Calculated properties

DFT (r2SCAN) predicts that In16Co3La4 (P4/mmm, no. 123) has a minimum cobalt–indium bond distance d_min of 2.57 angstrom, a first-neighbor distance r(In–In) of 2.84 angstrom and a minimum lanthanum–indium bond distance d_min of 3.31 angstrom. r2SCAN+rVV10 gives Cs2Mn3Te4 (Ibam) a minimum manganese–tellurium bond distance d_min of 2.71 angstrom and a minimum cesium–tellurium bond distance d_min of 3.89 angstrom. r2SCAN+rVV10 predicts that HgTmFrSe3 (Cmcm, no. 63) has a minimum mercury–selenium bond distance d_min of 2.58 angstrom, a minimum thulium–selenium bond distance d_min of 2.86 angstrom and a minimum francium–selenium bond distance d_min of 3.68 angstrom. DFT (r2SCAN) predicts that L12 Ir3Ta (Pm-3m, no. 221) has a minimum tantalum–iridium bond distance d_min of 2.76 angstrom. r2SCAN+rVV10 gives Cd4CoPo5 (I-4, no. 82) a minimum cobalt–polonium bond distance d_min of 2.66 angstrom and a minimum cadmium–polonium bond distance d_min of 2.90 angstrom. DFT (r2SCAN) predicts that AlPd2La (R-3m, no. 166) has a minimum palladium–aluminum bond distance d_min of 2.61 angstrom and a minimum lanthanum–palladium bond distance d_min of 3.12 angstrom. DFT (r2SCAN) gives PdRh6Fe (P4/mmm, no. 123) a minimum iron–rhodium bond distance d_min of 2.66 angstrom, a first-neighbor distance r(Rh–Rh) of 2.66 angstrom and a minimum rhodium–palladium bond distance d_min of 2.69 angstrom. DFT (r2SCAN) predicts that ReTm2B6 (Pbam, no. 55) has a first-neighbor distance r(B–B) of 1.73 angstrom, a minimum rhenium–boron bond distance d_min of 2.34 angstrom and a minimum thulium–boron bond distance d_min of 2.57 angstrom. DFT (r2SCAN) predicts that Al2Ru3Ta (P4/mmm, no. 123) has a minimum ruthenium–aluminum bond distance d_min of 2.59 angstrom and a minimum tantalum–ruthenium bond distance d_min of 2.66 angstrom. DFT (r2SCAN) predicts that Ga9Ni13 (C2/m, no. 12) has a minimum nickel–gallium bond distance d_min of 2.36 angstrom and a first-neighbor distance r(Ni–Ni) of 2.46 angstrom. r2SCAN+rVV10 gives (C4H4N2)(C4H4O4) (P-1, no. 2) a minimum hydrogen–oxygen bond distance d_min of 1.03 angstrom, a minimum carbon–hydrogen bond distance d_min of 1.08 angstrom, a minimum carbon–oxygen bond distance d_min of 1.22 angstrom and a minimum carbon–nitrogen bond distance d_min of 1.33 angstrom. DFT (r2SCAN) predicts that Zn9Zr2Sc (R-3m, no. 166) has a first-neighbor distance r(Zn–Zn) of 2.55 angstrom, a minimum zirconium–zinc bond distance d_min of 2.99 angstrom and a minimum scandium–zinc bond distance d_min of 3.00 angstrom. DFT (r2SCAN) predicts that Sn2PtNiLa (P4/nmm, no. 129) has a minimum nickel–tin bond distance d_min of 2.49 angstrom, a minimum platinum–tin bond distance d_min of 2.70 angstrom and a minimum lanthanum–platinum bond distance d_min of 3.40 angstrom. DFT (r2SCAN) gives LaNi4Ir (Cmmm) a first-neighbor distance r(Ni–Ni) of 2.44 angstrom, a minimum nickel–iridium bond distance d_min of 2.53 angstrom and a minimum lanthanum–nickel bond distance d_min of 2.90 angstrom. DFT (r2SCAN) predicts that Mg14CrZn (P-6m2) has a first-neighbor distance r(Mg–Mg) of 3.06 angstrom, a minimum magnesium–zinc bond distance d_min of 3.06 angstrom and a minimum magnesium–chromium bond distance d_min of 3.09 angstrom. DFT (r2SCAN) predicts that LaAgSe2O8 (P-3m1, no. 164) has a minimum selenium–oxygen bond distance d_min of 1.61 angstrom, a minimum lanthanum–oxygen bond distance d_min of 2.38 angstrom and a minimum silver–oxygen bond distance d_min of 2.62 angstrom.